DFT results

DFT (PBEsol) gives In3Ga2As4Sb (R3m) (+2% biaxial strain in the (0001) plane, other dimensions held) a wavenumber of the lowest-lying optical phonon at the Brillouin zone centre (negative if imaginary) of 29.13 1/cm. hybrid DFT (HSE06) gives RuLa₂LiO₆ (C2/m, #12) (remark: not the ground state) a wavenumber of the lowest-lying optical phonon at the Brillouin zone centre (negative if imaginary) of 86.90 1/cm.